Calculated properties

* bromopyromorphite (Pb₅P₃O₁₂Br): r2SCAN meta-GGA electron effective mass 0.63 m_e
* Rb₃OCl (#62): r²SCAN+rVV10 ΔH_f -1.6 eV atom⁻¹